Formula; Symmetry; Functional; Remark; E_f [eV per atom]; observed
WSi3C4; P3m1; rSCAN; -; -0.04; -
NbRuSi; F-43m; r2SCAN meta-GGA; -; -0.36; -
Li3GdH6; R-3; r2SCAN+rVV10; -; -0.31; -
Cs4NiSn4; C2/c; r2SCAN meta-GGA; -; -0.29; -
Ag2YBiS4; R-3m; r2SCAN meta-GGA; -; -0.92; -
Ca3Cu2Si2; P-3m1; r2SCAN meta-GGA; -; -0.41; -
Pt2GaBr7; C2/m; r2SCAN+rVV10; -; -0.48; -
TlVHBr2; C2; r2SCAN+U+rVV10; -; -0.67; -
K3AcBr6; R-3; r2SCAN0; -; -2.21; -
ZrCl2; Pnma; DFT (PBE); -; -1.68; ZrCl2 (phase not stated): formation enthalpy = -502 kJ/mol (298.15 K)
Ba8PbP4; I-4; r2SCAN meta-GGA; -; -1.04; -
magnesium indium telluride; R-3m; r2SCAN+rVV10; -; -0.59; -
Hf2ZrZnN; Cmcm; r2SCAN+rVV10; -; -1.02; -
V7O8; I-42m; r2SCAN+U; -; -2.24; -
Cr2Mn2C; P4/mmm; PET-OMat-S (machine-learned potential); -; 0.06; -
Y2Ni2Sn; Immm; r2SCAN meta-GGA; -; -0.58; -
NaSnBiAs2; R3m; r2SCAN+rVV10; -; -0.28; -
Ca3Ga4Al5; P4/mmm; r2SCAN meta-GGA; -; -0.21; -
hexagonal SrNiO3; P63/mmc; r2SCAN meta-GGA; -; -1.94; -
Sr3N2Te; P21/m; r2SCAN meta-GGA; -; -1.04; -
HgHSO4; P21/c; HSE06+D3; -; -1.11; -
HBrO3; Cc; r2SCAN+D4; -; -0.10; -
YPd2Al3; P6/mmm; r2SCAN meta-GGA; -; -0.90; -
titanium disulfide; I41/amd; DFT-LDA; doubtful: it includes the strain energy of another functional's geometry; -1.28; TiS2 (hexagonal, P-3m1): formation enthalpy = -407.1 kJ/mol (298 K)